Calculated properties

formula; symmetry; method; result
MgPd7Si2; I4/mmm; DFT (r2SCAN); "electric field gradient V_zz at Mg 0.00 ×10²¹ V/m²; electric field gradient V_zz at Si 0.21 ×10²¹ V/m²; asymmetry parameter of the electric field gradient at Si 0.00"
ZrRu4Al3; P4/mmm; DFT (r2SCAN); "electric field gradient V_zz at Zr 1.04 ×10²¹ V/m²; asymmetry parameter of the electric field gradient at Zr 0.00; magnitude of the Zr quadrupole coupling constant 4.41 MHz; frequency of the uppermost Zr NQR line 1.32 MHz; electric field gradient V_zz at Ru -0.75 ×10²¹ V/m²; asymmetry parameter of the electric field gradient at Ru 0.57"
Ba2CuSi; Amm2; DFT (r2SCAN); "electric field gradient V_zz at Cu -6.84 ×10²¹ V/m²; asymmetry parameter of the electric field gradient at Cu 0.16; magnitude of the Cu quadrupole coupling constant 36.4 MHz; frequency of the uppermost Cu NQR line 18.3 MHz; electric field gradient V_zz at Si -2.47 ×10²¹ V/m²; asymmetry parameter of the electric field gradient at Si 0.62"
Ba4Sr3In; P4/mmm; DFT (r2SCAN); "electric field gradient V_zz at In -6.78 ×10²¹ V/m²; asymmetry parameter of the electric field gradient at In 0.00; magnitude of the In quadrupole coupling constant 127 MHz; frequency of the uppermost In NQR line 21.1 MHz"
CH10AlFN2O6P2; Cmcm; r2SCAN+rVV10; "electric field gradient V_zz at N -0.38 ×10²¹ V/m²; asymmetry parameter of the electric field gradient at N 0.88; magnitude of the N quadrupole coupling constant 0.187 MHz; frequency of the uppermost N NQR line 0.181 MHz; electric field gradient V_zz at Al 2.27 ×10²¹ V/m²; asymmetry parameter of the electric field gradient at Al 0.19"
V5Ru6Ge; P2/m; DFT (r2SCAN); "electric field gradient V_zz at Ge -1.76 ×10²¹ V/m²; asymmetry parameter of the electric field gradient at Ge 0.47; magnitude of the Ge quadrupole coupling constant 8.34 MHz; frequency of the uppermost Ge NQR line 1.36 MHz"
MgZrCo2; P4/mmm; DFT (r2SCAN); "electric field gradient V_zz at Mg -0.24 ×10²¹ V/m²; asymmetry parameter of the electric field gradient at Mg 0.00; magnitude of the Mg quadrupole coupling constant 1.18 MHz; frequency of the uppermost Mg NQR line 0.353 MHz; electric field gradient V_zz at Zr 4.80 ×10²¹ V/m²; asymmetry parameter of the electric field gradient at Zr 0.00"
Ca2RuIrSi2; P-4m2; DFT (r2SCAN); electric field gradient V_zz at Si -0.43 ×10²¹ V/m²
CeTeCl; P4/nmm; r2SCAN+rVV10; "electric field gradient V_zz at Te -9.11 ×10²¹ V/m²; asymmetry parameter of the electric field gradient at Te 0.00; electric field gradient V_zz at Cl 4.63 ×10²¹ V/m²; asymmetry parameter of the electric field gradient at Cl 0.00; magnitude of the Cl quadrupole coupling constant 9.16 MHz; frequency of the uppermost Cl NQR line 4.58 MHz"
CaNb2F11; Ibam; DFT (r2SCAN); "electric field gradient V_zz at Ca 1.44 ×10²¹ V/m²; asymmetry parameter of the electric field gradient at Ca 0.68; magnitude of the Ca quadrupole coupling constant 1.42 MHz; frequency of the uppermost Ca NQR line 0.290 MHz; electric field gradient V_zz at Nb -6.79 ×10²¹ V/m²; asymmetry parameter of the electric field gradient at Nb 0.94"
PbCo2SbO6; R3; r2SCAN+U; "electric field gradient V_zz at Pb -21.8 ×10²¹ V/m²; asymmetry parameter of the electric field gradient at Pb 0.00; electric field gradient V_zz at Sb 7.83 ×10²¹ V/m²; asymmetry parameter of the electric field gradient at Sb 0.00; magnitude of the Sb quadrupole coupling constant 103 MHz; frequency of the uppermost Sb NQR line 30.8 MHz"
LaPtAl; P-62m; DFT (r2SCAN); "electric field gradient V_zz at La 12.2 ×10²¹ V/m²; asymmetry parameter of the electric field gradient at La 0.75; magnitude of the La quadrupole coupling constant 60.7 MHz; frequency of the uppermost La NQR line 12.2 MHz; electric field gradient V_zz at Al -1.61 ×10²¹ V/m²; asymmetry parameter of the electric field gradient at Al 0.71"